DFT-r2SCAN predicts that orthorhombic PaO2Br (Cmcm, #63) has a bandgap (r2SCAN, SOC not included) of 2.61 eV.
DFT-r2SCAN gives monoclinic Sc2Pd8Au (C2/m, #12) an ε_1 at 633 nm of -2.5 and an imaginary part of the dielectric function at 633 nm of 23.